## SiNH in P2_13
DFT (PBE) results
volumetric mass density: 2.52 g/cc
energy above the lowest-energy combination of other phases: 116 meV per atom
energy of cohesion: 4.54 eV atom⁻¹

## NaLi3C2O6 in C2/m, at 4 GPa
DFT (PBE) results
remark: doubtful
CBM effective mass: 0.88 m_e

## AuGa4 in Im-3m
r2SCAN meta-GGA results
formation energy: 0.2 eV atom⁻¹

## KMgF3 fluoroperovskite, on the lattice of RbMgF3
WC results
calculated smallest direct gap: 7.075 eV

## purple plague (AuAl2) in Fm-3m, +1.6% biaxial strain in the (110) plane, other dimensions held
PBE+SOC results
calculated E_g: 0.0 eV
lab value: unstrained AuAl2 (Fm-3m): band gap 0 eV (a metal, no gap)

## UBN2 in P21/m
r2SCAN meta-GGA results
volumetric mass density: 8.13 g/cc
energy above the lowest-energy combination of other phases: 325 meV per atom
energy of cohesion: 6.44 eV atom⁻¹
Fermi-level density of states: 0.35 per eV per atom

## WNiP in P-62m
the learned potential PET-OMATPES, at its own relaxed structure and not DFT's results
volume V after geometry optimisation with a machine-learned force field: 12.16 A^3/atom
MLIP formation energy (MLIP-relaxed structures): -0.341 eV atom⁻¹
ΔE_MLIP vs. competing phases (all phases MLIP-relaxed): 53 meV per atom

## NaAl(CO3)2 in R32
HSE06 hybrid DFT results
magnetic moment per atom: 0.0 Bohr magnetons per atom

## Sn2GeSe6 in C2/m, sheet, 2 layers
SevenNet-0+D3(BJ) (machine-learned potential) results
energy of cleavage: 0.3 J m-2

## RaAg2 in Fd-3m
anisotropic Eliashberg theory in PBEsol results
anisotropic Eliashberg T_c: 0.0 K

## AgAuI2 in P-4m2
r2SCAN meta-GGA results
formation energy: -0.1 eV atom⁻¹

## SrGaSnH in P3m1
DFT (PBEsol) results
K_0: 44 GPa